First-principles data

We ran r2SCAN with HSE06 band edges on a Ta-on-Na antisite defect in orthorhombic Ta3NaO8 (Ibam) (remark: further charges may be stable) and found that its transition level above valence band (+4/+3) is 3.50 eV and its transition level below conduction band (+4/+3) is 0.73 eV.

We ran r2SCAN on Ni3InSnSe2 (R-3m) and found that its states at Fermi level with spin-orbit coupling is 0.50 per eV per atom.

When tetragonal Fe8V4La (I4/mmm) is calculated with r2SCAN+SOC, the orbital moments (spins along c, V) is -0.032 μB and the orbital moments (spins along a, V) is -0.029 μB.

We ran r2SCAN on the (001) face of orthorhombic Cs3H2F (Immm) (film thickness 6.5 Å) and found that its surface energy is 0.25 J/m².

We ran r2SCAN+rVV10 on cubic GaIrOsHf (F-43m) and found that its net magnetic moment is 0.00 μB per atom.

We ran r2SCAN on Mg4SiS6 (Cc) (remark: signs depend on the cell's orientation) and found that its Pockels coefficient (r51) is -0.20 pm/V, its Pockels coefficient (r42) is 0.12 pm/V, its Pockels coefficient (r11) is -0.05 pm/V and its Pockels coefficient (r62) is -0.02 pm/V.

We ran r2SCAN+U on TlV4O8 (Cm) and found that its mean electron effective mass is 5.30 electron masses.

We ran r2SCAN on the (100) surface of MgHgTe2 (Pmn21) (6.9 Å film) and found that its surface ionization energy is 5.49 eV.

When the (010) face of orthorhombic CaCTeO5 (Pbca) (terminated by O over Ca, from the bulk band edges) is calculated with r2SCAN, the surface ionization energy is 6.80 eV.

We ran r2SCAN on monoclinic Pt3Ni2Ti4 (C2/m) and found that its states at the Fermi level is 0.79 per eV per atom.

We ran r2SCAN on cubic RhFe4W (F-43m) and found that its states at Fermi level with spin-orbit coupling is 0.58 per eV per atom and its cohesive energy with spin-orbit coupling is 5.14 eV/atom.

When tetragonal cadmium silicon phosphide (CdSiP2) (I-42d) is calculated with PBEsol, with HSE06's band energies, the momentum relaxation time of holes is 87 fs, the hole mobility along c, where the crystal is tetragonal, trigonal or hexagonal is 470 cm²/(V s), the hole mobility from full matrix elements, along the best axis is 470 cm²/(V s), the size of the Seebeck coefficient with 10¹⁸ holes per cm³, by that model is 340 μV/K, the holes' density-of-states mass on HSE06's bands is 0.42 mₑ and the electron mobility in the basal plane, where the crystal is tetragonal, trigonal or hexagonal is 630 cm²/(V s).

We ran r2SCAN+rVV10 with HSE06 band edges on an Ag vacancy in orthorhombic AgLaBaSe2S (Cmcm) (in the growth limit that most favours this defect) (remark: further charges may be stable) and found that its formation energy with Fermi level at valence band top (charge +1) is 0.57 eV and its formation energy with Fermi level at valence band top (charge -1) is 1.42 eV.

When monoclinic Sr3Cu3P4O16 (P2_1/c) is calculated with r2SCAN shifted to the HSE06 gap, the refractive index at long wavelengths is 1.67, the electronic permittivity is 2.80, the refractive index at 589 nm is 1.70, the birefringence at long wavelengths is 0.081, the birefringence at 589 nm is 0.093 and the Abbe number is 36.

We ran r2SCAN on the (010) face of orthorhombic Ta2BC (Cmcm) and found that its work function is 4.42 eV.

We ran r2SCAN+rVV10 on TaTeSe (P21/m) and found that its exfoliation energy is 22.4 meV/Å², its exfoliation energy is 84 meV/atom, its exfoliation energy from a better stacking is 23.5 meV/Å², its layer states at Fermi level is 0.66 per eV per atom and its layer work function is 4.58 eV.

We ran r2SCAN on rhombohedral PdAg6F12 (R-3) and found that its net magnetic moment is 0.11 μB per atom.

We ran r2SCAN on tetragonal Ni4ScP2 (P4_2/mnm) and found that its field gradient Vzz (Sc) is -1.68 ×10²¹ V/m², its field gradient's asymmetry (Sc) is 0.60, its quadrupole coupling size (Sc) is 8.94 MHz, its highest NQR line (Sc) is 1.85 MHz, its field gradient Vzz (Ni) is -1.69 ×10²¹ V/m² and its field gradient's asymmetry (Ni) is 0.03.

We ran r2SCAN with HSE06 band edges on B on C's site in 3C-SiC (F-43m) (in the growth that favours it most) (remark: further charges may be stable) and found that its formation energy with Fermi level in mid gap is 1.88 eV.

We ran r2SCAN on orthorhombic NiY2La (Cmcm) and found that its electrons per atom (filled shells, Ni 3d) is 8.8 and its band centre from the Fermi level (filled shells, Ni 3d) is -2.05 eV.

We ran PBEsol on monoclinic W4Zn3CdO16 (P2) (-1% (100) biaxial strain) and found that its lowest optical phonon at the zone centre (negative if imaginary) is 69.96 cm⁻¹, its mean electronic relative permittivity is 5.359 and its long-wavelength refractive index (mean over directions) is 2.315.

We ran r2SCAN with HSE06 band edges on a P vacancy in tetragonal Cd2GeSiP4 (I-4) (in the growth limit that most favours this defect) and found that its formation energy with Fermi level at valence band top (charge +3) is 1.42 eV, its formation energy with Fermi level at valence band top (charge +2) is 1.39 eV, its formation energy with Fermi level at valence band top (charge +1) is 1.37 eV, its formation energy with Fermi level at valence band top (charge 0) is 2.18 eV, its formation energy with Fermi level at valence band top (charge -1) is 3.05 eV and its formation energy with Fermi level at valence band top (charge -2) is 4.95 eV.

We ran r2SCAN on Ag5Zn2Ga2 (P-1) and found that its reflectance (450 nm) is 75 %, its reflectance (550 nm) is 77 %, its reflectance (633 nm) is 78 % and its reflectance (650 nm) is 78 %.

We ran r2SCAN+U on the (120) face of orthorhombic yttrium orthoferrite and found that its surface energy is 1.54 J/m².